Laboratory data

Q: What ordered moment has been measured for Nd2Fe12Si2B (P42/mnm, 4e site, for Fe, 2 K)?
A: 1.6 μB.

Q: What ordered moment has been measured for MnPt3 (Pm-3m, Cu3Au type, for Mn)?
A: 3.6 μB.

Task: give the experimental result for CeIn3 (cubic, for Ce).
Answer: ordered moment 0.5 μB

Q: What ordered moment has been measured for Nd2Fe12Si2BH1.9 (P42/mnm, 8j2 site, for Fe, 2 K)?
A: 2.9 μB.

Task: give the experimental result for RbVBr3 (P63/mmc, hexagonal, extrapolated to 0 K, for V).
Answer: ordered moment 1.5 μB

Task: give the experimental result for FePt3 (for Fe).
Answer: ordered moment 3.3 μB